DFT results

Compound, Symmetry, Theory, Result
tetragonal LaRhSi3, #107, MACE-MPA-0 (machine-learned potential), unit cell volume (Z = 2) 182.9 Å³
monoclinic AtCaHO, #12, HSE03, cell volume (16 atoms) 366.0 Å³
orthorhombic Hf3NNi, #63, r2SCAN, volume of the conventional unit cell (20 atoms) 309.4 Å³; volume per atom 15.47 Å³
anti-Ruddlesden–Popper Bi2Ca4O, -, mBEEF, unit cell volume (Z = 2) 380.3 Å³
monoclinic SSc2Zr, #12, r2SCAN, unit cell volume 171.8 Å³; number of atoms in the cell 8; volume per atom 21.48 Å³
BN, F-43m, LDA, cell volume V 46.06 Å³; number of atoms in the cell 8; volume per atom 5.757 Å³
tetragonal HfIr2Y, #123, PBEsol, unit cell volume (Z = 1) 73.10 Å³
tetragonal As2CoRuSr, #119, r²SCAN+SOC, unit cell volume 190.8 Å³; number of formula units Z 2